Simulation summary

Q: What does r²SCAN give for TaCa2K3O6 in #12?
A: The unit cell volume (Z = 2) is 358.3 Å³ and the volume per atom is 14.93 Å³.

Task: estimate the PBEsol result for HgAg2GeS2Te2 in #42.
Answer: unit cell volume (32 atoms) 853.2 Å³